Computed values

AuIn2 (space group P4/mmm) / AM05 / cell volume V (3 atoms) 67.83 Å³
Pt6Sn2B (space group C2/m) / r2SCAN / cell volume V (Z = 2) 289.8 Å³ / volume per atom 16.10 Å³
Ti3MoC4 (space group R-3m) / r2SCAN / cell volume V (hexagonal axes) 243.6 Å³ / number of atoms in the cell 24
Fe8Al (space group I4/mmm) / PBEsol / cell volume V (Z = 2) 197.8 Å³
ZrTe5 (space group Cmcm) / SCAN+rVV10 / cell volume V 807.0 Å³ / number of formula units Z 4
SnPb3CGe3 (space group Amm2) / r2SCAN / cell volume V (16 atoms) 439.9 Å³
In2GaAl2Sb5 (space group I-4m2) / HSE06 / cell volume V (20 atoms) 628.7 Å³
Rb2Ga2SiGe (space group Amm2) / HSE06 / cell volume V 359.6 Å³ / number of formula units Z 2
Mg4SSe2Te (space group R3m) / AM05 / cell volume V (hexagonal axes) 651.0 Å³ / number of formula units Z 3 / volume per atom 27.13 Å³
D0a MoNi3 / PBEsol / cell volume V 91.45 Å³ / number of formula units Z 2
BaAsSe2F (space group P-1) / r2SCAN+rVV10 / cell volume V (Z = 4) 519.4 Å³
pyrite-type RuSe2 / PBEsol / cell volume V (Z = 4) 207.1 Å³ / volume per atom 17.26 Å³